DFT results

SCAN+rVV10 run on Cs3LuF6 [Fm-3m], on the lattice of Cs3ScF6 finished: calculated lowest direct band-gap energy E_dir = 5.689 eV
r2SCAN+U run on NiTiO3 [#1] finished: average electron effective mass = 11.00 m_0